Computed values

SrNb10SiO19 (space group P63) | DFT (r2SCAN) | energy above the hull (EAH) 0.0 meV/atom | atomization energy per atom 6.79 eV atom⁻¹ | ρ 5.95 g/cm³
cubic SrTiO3 (space group Pm-3m) | DFT (r2SCAN) | energy above the hull (EAH) 0.0 meV/atom | atomization energy per atom 6.45 eV atom⁻¹ | ρ 5.11 g/cm³ [experiment: density 5.11 g/cm³ (theoretical full density)]
BaLa2CrO5 (space group Immm) | r2SCAN+U | energy above the hull (EAH) 112 meV/atom | ρ 6.35 g/cm³
PrSm3S6 (space group P2_1/m) | r2SCAN+rVV10 (remark: 4f levels left out) | energy above the hull (EAH) 26 meV/atom | ρ 5.25 g/cm³